formula  symmetry  case  method  remark  result
ZnGaCr4Se8  F-43m  -  r2SCAN  -  spontaneous magnetization 0.50 T; spin polarisation at the Fermi level 87 %
C6H14Cl4N2Pd  P-1  -  r²SCAN+rVV10  -  C 2p PDOS per atom integrated over occupied states 2.8; centroid of the occupied C 2p PDOS (E_VBM = 0) -5.93 eV; Cl 3p PDOS per atom integrated over occupied states 5.5; centroid of the occupied Cl 3p PDOS (E_VBM = 0) -2.17 eV
MgGeF6  R-3  mobile holes (h⁺)  HSE06 + spin-orbit coupling  The holes are so heavy that they may hop rather than move in bands, which the calculation assumes  Seebeck coefficient at 300 K and a carrier concentration of 1e+18 cm⁻³ 869 μV/K; Seebeck coefficient at 300 K and a carrier concentration of 1e+19 cm⁻³ 670 μV/K; Seebeck coefficient at 300 K and a carrier concentration of 1e+20 cm⁻³ 472 μV/K; Seebeck coefficient at 300 K and a carrier concentration of 1e+21 cm⁻³ 276 μV/K
Ag2GaAlSe4 (silver gallium aluminum selenide)  I-4  -  r²SCAN+rVV10  -  electron effective mass in the ab plane 0.15 m_e; electron mass parallel to the c-axis 0.14 m_e
monoclinic ZrO2  P2_1/c  interstitial Ti atom  HSE06  -  (+4/+3) defect level above the top of the valence band 2.42 eV; (+4/+3) defect level below the bottom of the conduction band 2.83 eV; (+3/+2) defect level above the top of the valence band 3.17 eV; (+3/+2) defect level below the bottom of the conduction band 2.09 eV; (+2/+1) defect level above the top of the valence band 4.05 eV; (+2/+1) defect level below the bottom of the conduction band 1.21 eV
RbMgCrCl6 (rubidium magnesium chromium chloride)  P312  -  r²SCAN+U+rVV10  -  θCW 2.0 K
Mg2NF  I4_1/amd  Mg vacancy  r²SCAN with HSE06 band edges  -  (−1/−2) defect level above the top of the valence band 1.90 eV; (−1/−2) defect level below the bottom of the conduction band 1.70 eV
L12-ordered Pt3Co  -  Co-site vanadium, 1 in 8  WC  -  N(E) within ~0.4 eV of EF 1.321 states/eV per atom; spin polarisation in the vicinity of the Fermi level -40.06 %; total magnetic moment per cell 18.4 μ_B; highest spin moment of any atom 1.976 μ_B
K3YPu2O9  P-3m1  -  r2SCAN  -  effective mass of electrons 18.00 m_e
Mg2Li2Si4O11  P-1  at 300 K  r2SCAN  -  lattice heat conductivity 2.3 W m-1 K-1; lattice contribution to thermal conductivity in the isotopically pure limit 2.3 W m-1 K-1; lattice thermal conductivity of a polycrystal with 100 nm grains 1.9 W m-1 K-1; thermal diffusivity α (lattice only) 0.90 mm²/s; isochoric heat capacity per unit volume 2.52 MJ/(m³ K); heat-capacity-weighted relative anharmonic linewidth (% of phonon frequency) 7.8
K3Na3Nb8O35P5  R32  -  r2SCAN  -  stiffness coefficient c11 182 GPa; stiffness coefficient c12 91.3 GPa; stiffness coefficient c13 38.5 GPa; stiffness coefficient c33 239 GPa; stiffness coefficient c44 49.3 GPa; stiffness coefficient c14 -1.2 GPa
zinc-blende ZnSe  F-43m  Ru on Zn's site  DD-RSH-CAM  -  (+2/+1) defect level above the top of the valence band 0.51 eV; (+2/+1) defect level below the bottom of the conduction band 2.54 eV; acceptor ionization energy (0/−1) 1.88 eV; (0/−1) defect level below the bottom of the conduction band 1.18 eV
W8Sn2Se13S16  P-1  -  r²SCAN+rVV10  -  bulk elastic modulus 38 GPa
La2YScO (lanthanum yttrium scandium oxide)  P4/mmm  -  r²SCAN+rVV10  -  ε1 at 633 nm -6.5; Im(ε) at 633 nm 18
GaRhNiLaSb  P4/nmm  -  r2SCAN  -  EFG Vzz (Ga) -2.42 ×10²¹ V/m²; Ga-site field-gradient asymmetry parameter 0.00; absolute value of the nuclear quadrupole coupling constant of gallium 10.0 MHz; Ga NQR frequency ν_NQR (highest line) 5.01 MHz; EFG Vzz (Sb) -3.00 ×10²¹ V/m²; Sb-site field-gradient asymmetry parameter 0.00
YPd4CuSn2  R-3m  -  r2SCAN  -  hyperbolic spectral bandwidth Δ(ħω) 0.00 eV; mean ε2 over 800–2500 nm (interband only, no Drude term) 29